Calculated properties

r²SCAN+rVV10 predicts that RbCaAs [Pnma] has a calculated density of 3.53 g cm⁻³, an energy relative to competing phases of 32 meV atom⁻¹ and an E_coh per atom of 3.05 eV per atom. DFT (PBEsol) gives fluorite-type PtGa2 [Fm-3m] (+1.12% shear strain between [110] and [001]) a near-Fermi-level density of states (DOS, window half-width ≈ 0.2 eV) of 0.383 states/eV per atom, a Fermi-surface average of vF of 10.51 10⁵ m/s, an unscreened plasma energy averaged over polarisation directions of 8.271 eV, a direction-averaged ρλ of 8.089 10⁻¹⁶ Ω m², an E_strain of 0.226 meV atom⁻¹ and a σ_shear of 0.367 GPa.